Simulation summary

| formula | space group | system | theory | remark | result |
|---|---|---|---|---|---|
| amorphous Si19Te81 | - | - | r2SCAN+rVV10 | a learned potential made the glass | dens. 4.99 g/cm3 |
| monoclinic O4 Tm1 Y1 | Cm | - | r2SCAN | - | mass per unit volume 7.12 g/cm3; E_hull (compound itself excluded from the hull) 9 meV atom⁻¹ |
| tetragonal Ga1 Nb2 Pd9 | P4/mmm | - | r2SCAN | - | unscreened free-carrier plasma energy ħω_p 2.86 eV; minimum unscreened plasma energy over polarizations 2.45 eV; lowest plasmon energy 20.99 eV; solar absorptivity of the opaque material 39 %; luminous transmittance of a 10 nm thick film 11 %; bandwidth of hyperbolic dispersion 0.00 eV |
| monoclinic B1 Na1 O8 S2 | P2/c | free carriers (electrons) | r2SCAN with spin–orbit coupling | - | absolute Seebeck coefficient S(T = 600 K) at doping level N = 1e+18 cm⁻³ -516 uV/K; absolute Seebeck coefficient S(T = 600 K) at doping level N = 1e+19 cm⁻³ -319 uV/K; absolute Seebeck coefficient S(T = 600 K) at doping level N = 1e+20 cm⁻³ -141 uV/K |
| Y3CuGa2Al3 | P-62m | - | MS0 | - | volume per atom 19.8 Å3/atom |
| hexagonal Mn1 Nb3 S6 | P6322 | substitutional Cr impurity at the Mn site, 1/4 substitution | r2SCAN | - | DOS within ~0.4 eV of E_F 0.294 states/eV per atom; spin polarisation near the Fermi level 47.24 %; net spin magnetic moment per cell 15.86 Bohr magnetons; maximum atom-resolved spin moment 4.260 Bohr magnetons |
| HfMn2Ni9 | P4/mmm | +0.75% uniaxial strain along [100] | HSE06 | - | computed band-gap energy 0.00 eV |
| tetragonal Au4 Ba2 Ge1 Zn3 | P-4m2 | - | r2SCAN | - | imaginary part of the interband dielectric function at 0.5 eV 75; imaginary part of the interband dielectric function at 0.75 eV 53; imaginary part of the interband dielectric function at 1 eV 42; imaginary part of the interband dielectric function at 1.25 eV 37; imaginary part of the interband dielectric function at 1.5 eV 28; imaginary part of the interband dielectric function at 2 eV 20 |
| orthorhombic Cd3 S2 Se1 | Fdd2 | substitutional F impurity at the Se site | r2SCAN+rVV10 with HSE06 band edges | further charges may be stable | (1+/1−) thermodynamic transition level above the valence band edge 1.85 eV; (1+/1−) thermodynamic transition level below the conduction band edge 0.04 eV |
| amorphous As12S48Se40 | - | - | r2SCAN with HSE06's shift | a learned potential made the glass; this method failed a lab check: Tauc gap, between like materials | computed Tauc gap 1.643 eV |
| trigonal Pt1 Se6 Ti1 Zr1 | P3m1 | - | r2SCAN+D3(BJ) | - | DOS within ~0.2 eV of E_F 0.154 states/eV per atom |
| trigonal Sn1 Ta1 Te6 Zr1 | P3m1 | - | r2SCAN+D3(BJ) | - | DOS within ~0.2 eV of E_F 0.433 states/eV per atom |